Ag2ReI6 [R-3] by r2SCAN+rVV10 => enthalpy of formation -0.14 eV per atom
Mn2Co4SnSi [P4/mmm] by GGA-PBE => enthalpy of formation -0.24 eV per atom
CaO2 [P-1], spin-paired calculation by r²SCAN => enthalpy of formation -2.14 eV per atom; vs experiment: CaO2 (I4/mmm): formation enthalpy -157.5 kcal/mol
Rb2PbSnBr6 [Fm-3m] by r2SCAN+rVV10 => enthalpy of formation -1.32 eV per atom